Calculated properties

rhombohedral MgO (space group R$\bar{3}$m); BLYP; ΔE relative to the B1 phase 61.24 meV/atom